Crystal; Symmetry; Method; CIELAB lightness L*; a* coordinate in CIELAB color space; CIELAB b* (+ yellow, − blue); C*
Mg₄Zn₂Ga₅; P2/m; r2SCAN meta-GGA; 94; 0.00; 4; 4
Ca₂CuGe₆; Amm2; r2SCAN meta-GGA; 83; 0.00; 4; 4
DyPtGa; Pnma; r2SCAN meta-GGA; 75; 3; 8; 8
Y₈P₃NSe₃; R-3m; r2SCAN meta-GGA; 53; 8; -10; 13